1. Sr3Zn2P4 (C2/m), at 300 K: r²SCAN third- to second-order force ratio F$_{3}$/F$_{2}$ in percent at classical thermal displacements 21, percent of heat-carrying phonon scattering due to four-phonon processes 5, tunnelling contribution as a percentage of thermal conductivity 4
2. tetragonal CaVF$_{4}$ (I4$_{1}$md), absolute temperature 300 K: r²SCAN+U third- to second-order force ratio F$_{3}$/F$_{2}$ in percent at classical thermal displacements 22, percent of heat-carrying phonon scattering due to four-phonon processes 15, tunnelling contribution as a percentage of thermal conductivity 11
3. orthorhombic Pd$_{2}$B (Pnnm), absolute temperature 300 K: r²SCAN third- to second-order force ratio F$_{3}$/F$_{2}$ in percent at classical thermal displacements 20, percent of heat-carrying phonon scattering due to four-phonon processes 11, tunnelling contribution as a percentage of thermal conductivity 4
4. rhombohedral BaMg(SO$_{4}$)$_{2}$ (R$\bar{3}$), absolute temperature 300 K: r²SCAN third- to second-order force ratio F$_{3}$/F$_{2}$ in percent at classical thermal displacements 12, percent of heat-carrying phonon scattering due to four-phonon processes 12, tunnelling contribution as a percentage of thermal conductivity 10
5. KAsO2 (Pbcm), at 300 K: r²SCAN third- to second-order force ratio F$_{3}$/F$_{2}$ in percent at classical thermal displacements 18, percent of heat-carrying phonon scattering due to four-phonon processes 22, tunnelling contribution as a percentage of thermal conductivity 12
6. orthorhombic Sr$_{4}$FePtO$_{8}$ (Cmmm), absolute temperature 300 K: r²SCAN+U third- to second-order force ratio F$_{3}$/F$_{2}$ in percent at classical thermal displacements 17, percent of heat-carrying phonon scattering due to four-phonon processes 13, tunnelling contribution as a percentage of thermal conductivity 15
7. type-II clathrate Si (Fd$\bar{3}$m), absolute temperature 300 K: r²SCAN third- to second-order force ratio F$_{3}$/F$_{2}$ in percent at classical thermal displacements 15, percent of heat-carrying phonon scattering due to four-phonon processes 5, tunnelling contribution as a percentage of thermal conductivity 1
8. tetragonal Mo$_{5}$Si$_{3}$ (I4/mcm), absolute temperature 300 K: r²SCAN third- to second-order force ratio F$_{3}$/F$_{2}$ in percent at classical thermal displacements 12, percent of heat-carrying phonon scattering due to four-phonon processes 2, tunnelling contribution as a percentage of thermal conductivity 3
9. monoclinic Ba$_{2}$In$_{2}$O$_{5}$ (C2/m), absolute temperature 300 K: r²SCAN third- to second-order force ratio F$_{3}$/F$_{2}$ in percent at classical thermal displacements 19, percent of heat-carrying phonon scattering due to four-phonon processes 8, tunnelling contribution as a percentage of thermal conductivity 11
10. tetragonal Mg$_{6}$CdZnO$_{8}$ (P4/mmm), absolute temperature 300 K: r²SCAN third- to second-order force ratio F$_{3}$/F$_{2}$ in percent at classical thermal displacements 14, percent of heat-carrying phonon scattering due to four-phonon processes 9